First-principles data

formula	space group	system	functional	remark	result
Rb1 Sc1 Se3 Zn1	Cmcm	-	r2SCAN+rVV10	-	electron density-of-states effective mass 1.9 m0; 300 K effective density of conduction-band states NC 6.7e+19 cm^-3; energy offset of the second conduction band from the first 0.04 eV; hole mass 0.56 m0; hole density-of-states effective mass 0.95 m0; valence-band effective DOS at room temperature 2.3e+19 cm^-3
In2 Ir1 Mg4 Pd1	P-6m2	-	MACE-MPA-0 (machine-learned potential)	-	cell volume per atom 20 Å³/atom
Cr1 Mg1 O7 P2	C2	-	r2SCAN+U	-	conduction-band effective mass at 25° from [101] 2.0 m0; electron mass parallel to the b-axis 3.1 m0
Ce1 Hf3 O8	P1	-	DFT-r2SCAN	-	mean Bader effective charge QB of Ce 2.42 e; mean Bader effective charge QB of Hf 2.73 e; mean Bader effective charge QB of O -1.33 e
Ca1 Cu3 Ga2 O12 Sb2	Pn-3	-	r2SCAN+U	-	highest-frequency Sb NQR line 5.05 MHz; zz component of the O electric-field-gradient tensor in its principal axis system -8.69 ×10²¹ V/m²; O quadrupolar asymmetry parameter ηQ 0.88; size of the O NMR quadrupolar coupling CQ 5.38 MHz; highest-frequency O NQR line 1.45 MHz
amorphous ZrO2/ML WS2 interface	-	-	r2SCAN with hybrid band edges	a learned potential made the glass; this method failed its lab check	conduction-band offset ΔEc (ZrO2 relative to WS2) 1.363 eV; valence-band offset ΔEv (barrier for holes) 1.994 eV
Ca2Rh5AlB2	P4/mbm	-	DFT-r2SCAN	-	real part of the dielectric constant at a wavelength of 633 nm 2.3; Im(ε) at 633 nm 15
Cu1 La2 Pd2	C2/m	-	DFT-r2SCAN	-	mean Bader effective charge QB of La 1.45 e; mean Bader effective charge QB of Pd -1.21 e; mean Bader effective charge QB of Cu -0.48 e
Hf1 Mn1 Pt6	P4/mmm	-	DFT-r2SCAN	-	PDOS(EF) of hafnium 5d orbitals per eV per atom of Hf 0.21; PDOS(EF) of manganese 3d orbitals per eV per atom of Mn 0.21; PDOS(EF) of platinum 5d orbitals per eV per atom of Pt 0.74
thallium formate	Pnna	S atom occupying an O lattice site	r2SCAN with HSE06 band edges	further charges may be stable	ZPL position for electron capture by a center of charge +1 3.49 eV; relaxation energy for electron capture in charge state +1 1.23 eV; mean phonon energy Eph for capture of an electron by the +1 charge state 48 meV; classical electron capture barrier for charge state +1 1.04 eV; emission peak energy for radiative electron capture in charge state +1 2.26 eV; 300 K emission peak width (FWHM) for capture of a CBM electron by the +1 charge state 0.67 eV
alpha-quartz silica	-	defect pair of a C atom occupying an O lattice site and an As atom occupying a Si lattice site	DFT-HSE06	As_Si–C_O can rearrange into a lower defect	binding energy Eb for As_Si^0 + C_O^0 → (As_Si-C_O)^0 (energy cost of separating the pair) 3.34 eV; binding energy Eb for As_Si^- + C_O^0 → (As_Si-C_O)^- (energy cost of separating the pair) 2.41 eV
Rb2LiRuCl6	P-3m1	-	r2SCAN+rVV10	-	electron eff. mass (ab plane) 5.4 m0
C7H9N	Fdd2	-	r2SCAN+rVV10	-	hole eff. mass (c direction) 1.3 m0
Li2B4O7	I41cd	at 300 K	DFT-r2SCAN	-	wavenumber below which vibrational modes carry 50% of the heat current 63 cm⁻¹; wavenumber below which vibrational modes carry 90% of the heat current 313 cm⁻¹
fergusonite praseodymium niobate	-	electrons in the conduction band	r2SCAN + SOC	-	thermopower at 900 K for a doping level of 1e+18 cm⁻³ -785 μV/K; thermopower at 900 K for a doping level of 1e+19 cm⁻³ -587 μV/K; thermopower at 900 K for a doping level of 1e+20 cm⁻³ -390 μV/K; thermopower at 900 K for a doping level of 1e+21 cm⁻³ -200 μV/K
Ca3 S8 Sc1 Y3	R-3m	-	DFT-r2SCAN	-	elastic constant C11 133 GPa; elastic constant C12 35.8 GPa; elastic constant C13 44.2 GPa; elastic constant C33 109 GPa; elastic constant C44 54.2 GPa; elastic constant C14 -16.1 GPa